Simulation summary

LDA predicts that Mo2 Se5 Ta2 Te3 (space group P3m1, No. 156) has a total magnetic moment per formula unit of 0.00 μB.
r2SCAN gives SrTcO3 (space group I4/mcm) a net magnetic moment per formula unit of 0.00 μB.
r2SCAN+rVV10 gives Ca1 K2 Te5 Y2 (space group R3m, No. 160) a net magnetic moment of 0.00 μB/formula unit.
r2SCAN+rVV10 gives La2Th3 (space group R-3m) a net magnetic moment of 0.00 μB per formula unit.
r2SCAN predicts that Ag1 Cr1 F4 (space group P2_1/c, No. 14) has a total spin moment of 0.00 μB/formula unit.
r2SCAN predicts that Sb2O3 (space group Pnma) has a magnetic moment of 0.00 μB/formula unit.
r2SCAN gives CuAl (space group P2/m) a magnetic moment of 0.00 μB/formula unit.
rev-vdW-DF2 gives ZrRhCoAl (space group F-43m) (remark: not the ground state) a magnetic moment per formula unit of 0.85 μB.
r2SCAN+U gives Li2CoSnO4 (space group P2/c) a magnetic moment of 0.00 μB per formula unit.
r2SCAN+rVV10 predicts that BiInNbTe5 (space group P1) has a magnetic moment of 0.00 μB per formula unit.
r2SCAN gives Be1 Na2 O4 Ti1 (space group I-4, No. 82) a total magnetic moment per formula unit of 0.00 μB.
r2SCAN gives Bi2 Se9 Sr9 Y2 (space group C2/m, No. 12) a net magnetic moment per formula unit of 0.00 μB.
HSE06 gives AuIrS2 (space group R-3m) a net moment of 0.00 μB/formula unit.
r2SCAN gives Co7 Fe2 Ni1 (space group P3m1, No. 156) (remark: another spin order may be lower) a net magnetic moment per formula unit of 18.75 μB.
r2SCAN predicts that MoBe3 (space group R-3m) has a total spin moment of 0.00 μB/formula unit.
r2SCAN gives Si1 Ta7 (space group Pm-3, No. 200) a total spin moment of 0.00 μB/formula unit.